| formula | space group | case | method | remark | magnetic moment [μB per atom] |
|---|---|---|---|---|---|
| W2VSe4Te2 | P3m1 | under biaxial strain of -2% in the (0001) plane | r2SCAN+D3(BJ) | - | 0.11 |
| Tl4AgZn3F12 | Im-3m | - | DFT-r2SCAN | - | 0.00 |
| Y2ZrGeSe6 | P2/c | - | r2SCAN+rVV10 | - | 0.00 |
| Cu5InSe4 | Pc | - | r2SCAN+rVV10 | - | 0.00 |
| Ba2Co3Sb2O2 | I4/mmm | - | rMS-RPBEl | doubtful | 0.21 |
| TiCo | Pm-3m | -2% biaxial strain in the (110) plane | LDA (VWN) | - | 0.00 |
| RbCu4Se3 | P4/mmm | - | DFT-r2SCAN | - | 0.00 |
| Ba2Ag2CuZnF14 | C2/c | - | DFT-r2SCAN | - | 0.00 |
| rubidium hexafluoroiridate(V) | R-3m | - | DFT-r2SCAN | - | 0.25 |
| MgCd2CoO4 | R3m | - | LDA+U | not the ground state | 0.37 |
| RbMnTiCl6 | C2/c | - | r2SCAN+U+rVV10 | - | 0.67 |
| ScPt2Ni | Cmmm | - | DFT-r2SCAN | - | 0.16 |
| CaLa3Rh2 | C2/m | - | DFT-r2SCAN | - | 0.07 |
| BiIrO4 | C2/c | - | DFT-r2SCAN | - | 0.00 |
| Mg3O2(TeO3) | Pmn2_1 | - | r2SCAN+rVV10 | - | 0.00 |
| KVSe2(11-20) | P6_3/mmc | slab thickness = 3.5 Å | DFT-HSE06 | - | 0.50 |
| UWB4 | Cmmm | - | DFT-r2SCAN | - | 0.00 |
| La3MoO7 | Cmcm | - | r2SCAN+U | - | 0.00 |
| CsVMoF6 | Imma | - | r2SCAN+U | - | 0.67 |
| Co2NiIr2Al5 | Cm | - | DFT-r2SCAN | - | 0.18 |
| Ti2O3F2 | C2/c | - | PBE0 | - | 0.00 |
| Ga4GeSb2Se | I-4 | - | DFT-r2SCAN | - | 0.00 |
| MnIr2 | Cmmm | +1.2% uniaxial strain parallel to [010] | BEEF-vdW | - | 0.84 |
| AmTiSiO5 | Cc | - | r2SCAN+U | - | 0.00 |
| K9Sb3H5Br | P1 | - | r2SCAN+rVV10 | - | 0.00 |
| Zr6SiTe2 | P-62m | - | DFT-r2SCAN | - | 0.12 |
| Tb3Ga5O12 | Ia-3d | - | PBEsol+U | - | 0.90 |
| CsIr3O6 | P63/m | - | DFT-r2SCAN | the magnetic order is undecided | 0.06 |
| CoPb2 | Fddd | - | DFT-r2SCAN | - | 0.47 |
| CoPt3Ni2Cu2Al8 | I4mm | - | DFT-PBEsol | - | 0.04 |
| LaPdMnGe2 | I-4m2 | under biaxial strain of +2% in the (110) plane | DFT (LDA) | - | 0.75 |
| GaAlV2O6 | R3 | - | r2SCAN+U | - | 0.40 |